compound; space group; method; remark; result
monoclinic FSSb; P2_1/c; r2SCAN+rVV10; -; total magnetic moment 0.00 μB/formula unit
Tl3PbRu4O14; R-3m; r²SCAN; the magnetic order is undecided; net moment per formula unit 0.00 μB
CdCN2; R-3m; r2SCAN+rVV10; -; net magnetic moment per formula unit 0.00 μB
monoclinic barium niobium vanadium oxide (Ba8Nb7VO28); Cm; r²SCAN; -; total magnetic moment per formula unit 0.00 μB
MoAlGe2; P42nm; r²SCAN; -; total spin moment 0.00 μB/formula unit
tetragonal barium tritelluride; P-42_1m; r²SCAN; -; total spin moment per formula unit 0.00 μB
tetragonal HfMnAg intermetallic; I4mm; MS-PBEl; another spin order may be lower; total magnetic moment per formula unit 3.15 μB
Cu2TcCl6; R-3; r2SCAN+rVV10; -; net moment 0.00 μB/formula unit
CoIr3Be4; Im-3m; r²SCAN; -; total spin moment 0.00 μB per formula unit
InSn2SbO8; C2/m; r²SCAN; -; magnetic moment 0.00 μB per formula unit
orthorhombic barium strontium neptunium oxide (BaSrNp2O6); Cmmm; r²SCAN; -; total magnetic moment 0.00 μB/formula unit
rhombohedral rubidium sodium tin fluoride (RbNaSn2F6); R-3; r2SCAN+rVV10; -; total magnetic moment per formula unit 0.00 μB
monoclinic magnesium plutonium bromide (MgPu2Br6); C2/m; r2SCAN+rVV10; -; magnetic moment per formula unit 12.00 μB
rhombohedral titanous fluoride; -; optB88-vdW; -; net moment 1.0 μB per formula unit
orthorhombic copper platinum iodide (Cu2PtI3); Imm2; r²SCAN; -; magnetic moment per formula unit 0.00 μB
tetragonal terbium palladium arsenide (TbPdAs2); P4/nmm; r²SCAN; 4f moments left out; net moment per formula unit 0.00 μB
cubic sodium beryllium nitride (NaBeN); P2_13; r²SCAN; -; net magnetic moment 0.00 μB per formula unit
hexagonal LaRhPb intermetallic; P-62m; r²SCAN; -; magnetic moment 0.00 μB/formula unit
monoclinic Hf2Mn7 intermetallic; C2; r²SCAN; -; total magnetic moment 0.00 μB/formula unit
hexagonal titanium cobalt boride (TiCo3B2); P6/mmm; r²SCAN; the magnetic order is undecided; total magnetic moment per formula unit 0.00 μB
Mn3Fe2GeSi2; Cmcm; r²SCAN; -; net magnetic moment per formula unit 13.34 μB
Mg8In7RuF40; C2; r²SCAN; the magnetic order is undecided; net magnetic moment 3.00 μB/formula unit
monoclinic cobalt monoaluminide; C2/m; r²SCAN; another spin order may be lower; total spin moment 0.78 μB per formula unit
tetragonal MnCoPd3Ni3 intermetallic; P-4m2; PW91; another spin order may be lower; magnetic moment per formula unit 8.81 μB